crystal; symmetry; method; result
lithium barium scandium silicide (LiBa2ScSi2); P-4m2; r²SCAN+rVV10; cell volume V (Z = 1) 166.9 Å³
GaAgSeTe; P3m1; PBE+D3(BJ); "cell volume V (16 atoms) 423.0 Å³; volume per atom 26.44 Å³"